Task: estimate the PBEsol result for a neutral Ti antisite on the Al site (TiAl) in TiMn2Al [Fm-3m] (32-atom host supercell, chemical potentials taken from the elemental phases).
Answer: defect formation enthalpy ΔH_f 0.42 eV

Q: What does HSE06 give for Rb2PmPuTe4 [P2/m] (remark: 4f levels left out)?
A: The calculated smallest direct gap is 1.90 eV.

Q: What does r²SCAN+SOC give for conduction electrons in La5AgSe8 [I-4]?
A: The Seebeck coefficient (1e+18 cm⁻³ doping, 600 K) is -568 uV/K, the Seebeck coefficient (1e+19 cm⁻³ doping, 600 K) is -371 uV/K, the Seebeck coefficient (1e+20 cm⁻³ doping, 600 K) is -190 uV/K and the Seebeck coefficient (1e+21 cm⁻³ doping, 600 K) is -88 uV/K.

Task: estimate the r2SCAN result for BaCa2(PO4)2 [R-3].
Answer: linear pressure coefficient of E_g 33.1 meV/GPa, calculated derivative of the band gap with respect to ln V -2.91 eV, calculated a_V (lowest direct gap) -2.56 eV and incompressibility K 88.1 GPa

Q: What does r²SCAN+rVV10 give for Al5C3N [P63/mmc]?
A: The B_0 is 182 GPa.

Task: estimate the r2SCAN result for D022 niobium trialuminide (shear strain of +2.25% between the [100] and [001] directions).
Answer: electronic density of states near the Fermi level (within about 0.2 eV) 0.147 states/eV per atom, strain-induced change in total energy 2.871 meV/atom and shear stress τ 2.598 GPa

Q: What does r²SCAN with HSE06 band edges give for Li incorporated on the Zn sublattice (LiZn) in MgZn2O3 [Imm2] (remark: further charges may be stable)?
A: The emission linewidth at 300 K for electron capture by the 0 charge state is 0.55 eV.

Q: What does r²SCAN+rVV10 give for cubic CdSe(110)/BeS(110)?
A: The separation work is 0.263 J m⁻², the shortest interfacial contact distance is 2.28 Å and the interface dipole potential step ΔV is -0.306 eV.

Task: estimate the r2SCAN result for Ba2Pt4Ga3Si [P-4m2].
Answer: mean Bader atomic volume of barium 23.6 Å3, mean Bader atomic volume of platinum 25.0 Å3, mean Bader atomic volume of gallium 14.8 Å3 and mean Bader atomic volume of silicon 15.2 Å3

Task: estimate the r²SCAN+rVV10 result for La4BiSe2S [Imma].
Answer: real part of the dielectric constant at a wavelength of 633 nm 3.5 and imaginary part of the dielectric function at 633 nm 3.3

Q: What does r2SCAN give for CaIr2Al9 [I41/amd]?
A: The V_zz at the Ca nucleus is -0.99 ×10²¹ V/m², the asymmetry parameter of the electric field gradient at Ca is 0.00, the Ca quadrupolar coupling magnitude is 0.975 MHz and the position of the highest-frequency peak in the calcium NQR spectrum is 0.209 MHz.

Task: estimate the r2SCAN result for Cu6Zn5In [Cmmm].
Answer: interband ε_2 at 0.5 eV 31, interband ε_2 at 0.75 eV 13, interband ε_2 at 1 eV 6.6, interband ε_2 at 1.25 eV 3.0, interband ε_2 at 1.5 eV 1.6 and interband ε_2 at 2 eV 3.8

Task: estimate the SevenNet-0 (machine-learned potential) result for Zr2CoGe [P21/m].
Answer: Hill shear modulus 26.03 GPa, Young's modulus (Voigt–Reuss–Hill average) 73.13 GPa, ν (Hill average) 0.405, polycrystalline P-wave velocity 4.751 km s⁻¹, v_t (polycrystal) 1.899 km s⁻¹ and θ_D^el 244.1 K

Q: What does r²SCAN with HSE06 band edges give for N incorporated on the O sublattice (NO) in AlSiO3 [P-31m] (defect formation energy minimized over growth conditions) (remark: further charges may be stable)?
A: The defect formation enthalpy with the Fermi energy at midgap is 1.61 eV.

Task: estimate the r2SCAN result for Mn12Ge4N3 [P4/m].
Answer: formation enthalpy -0.34 eV per atom

Q: What does r²SCAN+rVV10 with HSE06 band edges give for AlInP2(100) [zincblende (110)] covered by InGaP2(100) [zincblende (110)] (remark: not checked against measurements)?
A: The valence-band edge of InGaP2 above that of AlInP2 is 0.29 eV and the conduction-band edge of InGaP2 above that of AlInP2 is -0.11 eV.

Task: estimate the r²SCAN with HSE06 band edges result for S vacancy in Cu3NbSe2S2 [Cmm2].
Answer: number of unpaired electrons (q = +1) 1, number of unpaired electrons (q = 0) 0.00 and number of unpaired electrons (q = -1) 1

Task: estimate the r2SCAN result for Ti8PbGe3 [Imm2].
Answer: mass per unit volume 6.804 g/cm3, mean distance to the closest neighbouring atom 2.631 Å, a 4.568 Å, b-axis lattice constant 10.88 Å, lattice parameter c 7.933 Å and average distance from Ge to its 11 nearest neighbors 2.817 Å

Task: estimate the v2-sregTM result for HfPt4Te10 [C2/m] (pressurized to 3 GPa).
Answer: electronic density of states near the Fermi level (within about 0.4 eV) 0.365 states/eV per atom

Q: What does r2SCAN give for Y3Re2O10 [C2/m]?
A: The m_e*[010] is 4.0 mₑ, the conduction-band effective mass 10° off the bc-plane normal is 4.7 mₑ and the effective electron mass at 10° to the c direction is 14 mₑ.

Q: What does r2SCAN give for BaNiRuGe2 [I-4m2]?
A: The B_0 is 71 GPa.

Task: estimate the r²SCAN+rVV10 result for NaAg2PuBr6 [R-3].
Answer: Pu atomic magnetic moment μ(Pu) 4.81 Bohr magnetons

Q: What does r2SCAN give for Ra2YRuO6 [Fm-3m]?
A: The V_zz at the Ra nucleus is 0.58 ×10²¹ V/m², the asymmetry parameter of the electric field gradient at Ra is 0.00, the V_zz at the Y nucleus is -0.014 ×10²¹ V/m², the asymmetry parameter of the electric field gradient at Y is 0.00, the V_zz at the Ru nucleus is 0.031 ×10²¹ V/m² and the asymmetry parameter of the electric field gradient at Ru is 0.00.

Q: What does PBEsol on HSE06 bands give for electrons in wurtzite MgSe [P63mc]?
A: The conductivity effective mass m*_a (300 K) is 0.22 mₑ and the conductivity effective mass along the c axis at 300 K is 0.21 mₑ.